NbCrTi4Si2C8 (Pm)
functional: HSE06
volume per atom: 12 Å^3/atom

Tl3Sc(AsO4)2 (P-3m1)
functional: r2SCAN
volume per atom: 16 Å^3/atom

ReSSe (F-43m)
functional: PET-MAD-S 1.6 (machine-learned potential)
volume per atom: 19 Å^3/atom

face-centered cubic Ar, at 3 GPa
functional: HSE06+D3
volume per atom: 29 Å^3/atom